Calculated properties

crystal, symmetry, functional, result
Ag3CuBa2Sb4, P-4m2, r2SCAN+rVV10, interband imaginary permittivity ε″ at 3 eV 14; interband imaginary permittivity ε″ at 5 eV 7.6
V5CoIr4, P4/mmm, r2SCAN meta-GGA, interband imaginary permittivity ε″ at 3 eV 30; interband imaginary permittivity ε″ at 5 eV 11
Ga2ZnCoLa, P4/mmm, r2SCAN meta-GGA, interband imaginary permittivity ε″ at 0.5 eV 35; interband imaginary permittivity ε″ at 0.75 eV 36; interband imaginary permittivity ε″ at 1 eV 28; interband imaginary permittivity ε″ at 1.25 eV 26; interband imaginary permittivity ε″ at 1.5 eV 22; interband imaginary permittivity ε″ at 2 eV 19
GaSc4PSe2, P2/m, r2SCAN meta-GGA, interband imaginary permittivity ε″ at 0.5 eV 31; interband imaginary permittivity ε″ at 0.75 eV 30; interband imaginary permittivity ε″ at 1 eV 20; interband imaginary permittivity ε″ at 1.25 eV 15; interband imaginary permittivity ε″ at 1.5 eV 13; interband imaginary permittivity ε″ at 2 eV 11
AuMg2Sc, F-43m, r2SCAN meta-GGA, interband imaginary permittivity ε″ at 3 eV 14; interband imaginary permittivity ε″ at 5 eV 8.7
Y3RhIr2In3, P-62m, r2SCAN meta-GGA, interband imaginary permittivity ε″ at 3 eV 15; interband imaginary permittivity ε″ at 5 eV 8.0
In2Y6CO, Fm-3m, r2SCAN meta-GGA, interband imaginary permittivity ε″ at 3 eV 12; interband imaginary permittivity ε″ at 5 eV 6.4
Ag5PdCa6, Cmmm, r2SCAN meta-GGA, interband imaginary permittivity ε″ at 0.5 eV 6.8; interband imaginary permittivity ε″ at 0.75 eV 5.1; interband imaginary permittivity ε″ at 1 eV 7.4; interband imaginary permittivity ε″ at 1.25 eV 10; interband imaginary permittivity ε″ at 1.5 eV 15; interband imaginary permittivity ε″ at 2 eV 6.4
Zn2Al, P-3m1, r2SCAN meta-GGA, interband imaginary permittivity ε″ at 0.5 eV 90; interband imaginary permittivity ε″ at 0.75 eV 173; interband imaginary permittivity ε″ at 1 eV 76; interband imaginary permittivity ε″ at 1.25 eV 41; interband imaginary permittivity ε″ at 1.5 eV 27; interband imaginary permittivity ε″ at 2 eV 22
Y3P2Te, P-3m1, r2SCAN meta-GGA, interband imaginary permittivity ε″ at 0.5 eV 0.24; interband imaginary permittivity ε″ at 0.75 eV 1.5; interband imaginary permittivity ε″ at 1 eV 15; interband imaginary permittivity ε″ at 1.25 eV 9.5; interband imaginary permittivity ε″ at 1.5 eV 5.0; interband imaginary permittivity ε″ at 2 eV 4.1
Ti2Nb3Al3, Pmmm, r2SCAN meta-GGA, interband imaginary permittivity ε″ at 3 eV 19; interband imaginary permittivity ε″ at 5 eV 8.5
Ni2Mn, I4_1/amd, r2SCAN meta-GGA, interband imaginary permittivity ε″ at 3 eV 17; interband imaginary permittivity ε″ at 5 eV 7.3
ScMg6S8, Fm-3m, r2SCAN meta-GGA, interband imaginary permittivity ε″ at 0.5 eV 13; interband imaginary permittivity ε″ at 0.75 eV 6.0; interband imaginary permittivity ε″ at 1 eV 2.6; interband imaginary permittivity ε″ at 1.25 eV 2.2; interband imaginary permittivity ε″ at 1.5 eV 0.63; interband imaginary permittivity ε″ at 2 eV 0.25
HfTi3N2, P-3m1, r2SCAN meta-GGA, interband imaginary permittivity ε″ at 0.5 eV 33; interband imaginary permittivity ε″ at 0.75 eV 23; interband imaginary permittivity ε″ at 1 eV 24; interband imaginary permittivity ε″ at 1.25 eV 20; interband imaginary permittivity ε″ at 1.5 eV 20; interband imaginary permittivity ε″ at 2 eV 18
RuMoNb2, P4/mmm, r2SCAN meta-GGA, interband imaginary permittivity ε″ at 0.5 eV 57; interband imaginary permittivity ε″ at 0.75 eV 44; interband imaginary permittivity ε″ at 1 eV 32; interband imaginary permittivity ε″ at 1.25 eV 33; interband imaginary permittivity ε″ at 1.5 eV 61; interband imaginary permittivity ε″ at 2 eV 40
ZrLa3N4, Cmmm, r2SCAN meta-GGA, interband imaginary permittivity ε″ at 0.5 eV 2.9; interband imaginary permittivity ε″ at 0.75 eV 3.0; interband imaginary permittivity ε″ at 1 eV 0.90; interband imaginary permittivity ε″ at 1.25 eV 0.55; interband imaginary permittivity ε″ at 1.5 eV 1.5; interband imaginary permittivity ε″ at 2 eV 2.6
In5Rh6Ca, Cmmm, r2SCAN meta-GGA, interband imaginary permittivity ε″ at 0.5 eV 29; interband imaginary permittivity ε″ at 0.75 eV 33; interband imaginary permittivity ε″ at 1 eV 29; interband imaginary permittivity ε″ at 1.25 eV 24; interband imaginary permittivity ε″ at 1.5 eV 21; interband imaginary permittivity ε″ at 2 eV 19
Zr4Mg3, P6_3/m, r2SCAN meta-GGA, interband imaginary permittivity ε″ at 3 eV 15; interband imaginary permittivity ε″ at 5 eV 5.1
Sc6C2Se3S, C2/m, r2SCAN meta-GGA, interband imaginary permittivity ε″ at 0.5 eV 2.3; interband imaginary permittivity ε″ at 0.75 eV 0.76; interband imaginary permittivity ε″ at 1 eV 0.76; interband imaginary permittivity ε″ at 1.25 eV 1.1; interband imaginary permittivity ε″ at 1.5 eV 1.2; interband imaginary permittivity ε″ at 2 eV 3.6
Sc8As3Te4Se, R-3m, r2SCAN meta-GGA, interband imaginary permittivity ε″ at 0.5 eV 21; interband imaginary permittivity ε″ at 0.75 eV 5.6; interband imaginary permittivity ε″ at 1 eV 3.7; interband imaginary permittivity ε″ at 1.25 eV 9.3; interband imaginary permittivity ε″ at 1.5 eV 11; interband imaginary permittivity ε″ at 2 eV 7.0
Al2PdRh, P4/mmm, r2SCAN meta-GGA, interband imaginary permittivity ε″ at 0.5 eV 74; interband imaginary permittivity ε″ at 0.75 eV 29; interband imaginary permittivity ε″ at 1 eV 15; interband imaginary permittivity ε″ at 1.25 eV 9.8; interband imaginary permittivity ε″ at 1.5 eV 6.7; interband imaginary permittivity ε″ at 2 eV 7.1
Y3Rh2Sn3, P-62m, r2SCAN meta-GGA, interband imaginary permittivity ε″ at 3 eV 14; interband imaginary permittivity ε″ at 5 eV 7.1
In5Mg4, I4/mmm, r2SCAN meta-GGA, interband imaginary permittivity ε″ at 0.5 eV 150; interband imaginary permittivity ε″ at 0.75 eV 107; interband imaginary permittivity ε″ at 1 eV 81; interband imaginary permittivity ε″ at 1.25 eV 60; interband imaginary permittivity ε″ at 1.5 eV 35; interband imaginary permittivity ε″ at 2 eV 15
InCa, Cmmm, r2SCAN meta-GGA, interband imaginary permittivity ε″ at 3 eV 8.2; interband imaginary permittivity ε″ at 5 eV 4.9
Al2Ta, Cmcm, r2SCAN meta-GGA, interband imaginary permittivity ε″ at 3 eV 15; interband imaginary permittivity ε″ at 5 eV 13
ZnPt4Sr2Sb3, P-4m2, r2SCAN meta-GGA, interband imaginary permittivity ε″ at 3 eV 7.4; interband imaginary permittivity ε″ at 5 eV 6.4
ScZr2NiAu2Al3, Amm2, r2SCAN meta-GGA, interband imaginary permittivity ε″ at 3 eV 13; interband imaginary permittivity ε″ at 5 eV 8.8
Ga2Cu2MgLa, P-3m1, r2SCAN meta-GGA, interband imaginary permittivity ε″ at 0.5 eV 50; interband imaginary permittivity ε″ at 0.75 eV 50; interband imaginary permittivity ε″ at 1 eV 31; interband imaginary permittivity ε″ at 1.25 eV 21; interband imaginary permittivity ε″ at 1.5 eV 18; interband imaginary permittivity ε″ at 2 eV 12
InZnSr, C2/m, r2SCAN meta-GGA, interband imaginary permittivity ε″ at 3 eV 12; interband imaginary permittivity ε″ at 5 eV 3.9
SnPd2Ba, Pmmn, r2SCAN meta-GGA, interband imaginary permittivity ε″ at 0.5 eV 30; interband imaginary permittivity ε″ at 0.75 eV 24; interband imaginary permittivity ε″ at 1 eV 19; interband imaginary permittivity ε″ at 1.25 eV 14; interband imaginary permittivity ε″ at 1.5 eV 13; interband imaginary permittivity ε″ at 2 eV 12
CoSmAsO, P4/nmm, r2SCAN meta-GGA, interband imaginary permittivity ε″ at 3 eV 3.9; interband imaginary permittivity ε″ at 5 eV 8.2
Ca3NiGa3, C2/m, r2SCAN meta-GGA, interband imaginary permittivity ε″ at 0.5 eV 52; interband imaginary permittivity ε″ at 0.75 eV 30; interband imaginary permittivity ε″ at 1 eV 24; interband imaginary permittivity ε″ at 1.25 eV 22; interband imaginary permittivity ε″ at 1.5 eV 23; interband imaginary permittivity ε″ at 2 eV 14